rhombohedral Au4 In2 La1 Sc1 (space group R-3m) by r²SCAN -> electronic density of states N(E_F) with SO coupling 0.50 per eV per atom
(530) orthorhombic Ag2 Pd1 S1 surface (space group Cmcm) by r2SCAN+rVV10 -> E_vac − E_F 4.43 eV
Co12Zn2P7 (space group P-6) by r²SCAN -> volume 11.1 Å³ per atom
monoclinic Ca1 Li1 N4 P1 Sr1 Zn1 (space group P2_1) by an estimate of Ce³⁺'s light (r2SCAN+U ΔSCF and a learned potential's force constants) (remark: in a strongly distorted host) -> estimated Ce³⁺ Stokes shift 0.51 eV, estimated FWHM of each of the two Ce³⁺ emission bands at room temperature 296 meV